Ag2CdGeTe3Se (P1, triclinic) by r2SCAN+rVV10 => magnetic moment 0.00 μB/formula unit
Sr3LaMn2O8 (Amm2, orthorhombic) by r²SCAN (remark: the magnetic order is undecided) => total spin moment 7.0 μB per formula unit
YMnSi (P4/nmm, tetragonal) by PBEsol (remark: other calculations of this phase find no net moment) => magnetic moment 1.83 μB per formula unit
FePt5 (P4/mmm, tetragonal) by PBEsol => total magnetic moment 3.40 μB/formula unit
FeCo2B (Pnma, orthorhombic) by WC => total magnetic moment 4.61 μB/formula unit
Heusler MnNi2Ge (Fm-3m) by PBEsol => net moment 3.85 μB/formula unit
PbMg3Be8Te12 (P1, triclinic) by HSEsol => total spin moment 0.00 μB/formula unit
chalcopyrite AgGaSe2 by HSE06 => total magnetic moment 0.00 μB/formula unit
Sc3Ir2Co (Cmmm) by HSE06 => total spin moment 0.25 μB per formula unit
NiGaAlS4 (Imma, orthorhombic) by r2SCAN+rVV10 => total magnetic moment 0.00 μB per formula unit
Li5AuO4 (C2/m, monoclinic) by r²SCAN => total magnetic moment 0.00 μB/formula unit
L12 Pd3Sn (Pm-3m) by r²SCAN => magnetic moment 0.00 μB/formula unit